First-principles data

Formula; Symmetry; Theory; Cell volume (9 atoms) [Å³]; Volume per atom [Å³]
Li5Cu2Ge2; P-3m1; r2SCAN; 124.1; 13.79